crystal, space group, functional, result
ThPt, Cmcm, r²SCAN, resistivity at 300 K (a) 14 μΩ cm; resistivity at 300 K (b) 17 μΩ cm; resistivity at 300 K (c) 14 μΩ cm
C₁₄H₁₈CuMo₄N₁₀O₁₃, No. 2, r2SCAN+rVV10, field gradient Vzz (Cu) -13.3 ×10²¹ V/m²; field gradient's asymmetry (Cu) 0.06; quadrupole coupling size (Cu) 70.5 MHz; highest NQR line (Cu) 35.3 MHz